First-principles data

Calculations on monoclinic Au2AsTe (Cm, monoclinic) with r²SCAN+rVV10 yield a bare conduction-electron plasma energy Ep of 4.28 eV, a minimum unscreened plasma energy over polarizations of 2.09 eV, a position of the lowest plasmon resonance of 14.60 eV, a solar absorptance of an opaque sample of 49 %, a luminous transmittance of a 10 nm thick film of 31 % and a width of the energy range where the principal components of Re ε differ in sign of 0.51 eV.